{"formula": "Ir2PtNi intermetallic", "sg": "Pmmm, no. 47", "xc": "DFT-PBEsol", "unit-cell volume [Å³]": 53.94, "number of atoms in the cell": 4}
{"formula": "wurtzite MgTe", "sg": "P6_3mc, no. 186", "xc": "SevenNet-l3i5 (machine-learned potential)", "cell volume [Å³]": 138.1, "number of atoms in the cell": 4, "volume per atom [Å³]": 34.53}
{"formula": "HfVSi2O7", "sg": "C2, no. 5", "xc": "DFT-PBEsol", "volume of the conventional unit cell (22 atoms) [Å³]": 253.1, "volume per atom [Å³]": 11.50}
{"formula": "lanthanum gallium oxide LaGa3O3", "sg": "P-1, no. 2", "xc": "DFT-r2SCAN", "cell volume V (42 atoms) [Å³]": 695.9}